Simulation summary

At the SevenNet-l3i5 (machine-learned potential) level, chalcopyrite CuGaSe2 shows a conventional cell volume of 361.5 Å³, a number of formula units Z of 4 and a volume per atom of 22.59 Å³. According to r2SCAN meta-GGA, Pd4AuIn (#12) has a cell volume of 192.4 Å³ and a number of formula units Z of 2. According to PBE+D3(BJ), AuCuO4 (#38) has a cell volume of 135.4 Å³, a number of formula units Z of 2 and a volume per atom of 11.28 Å³. At the r2SCAN+U level, cubic spinel CdIn2O4 shows a conventional cell volume of 779.0 Å³ and a number of atoms in the cell of 56.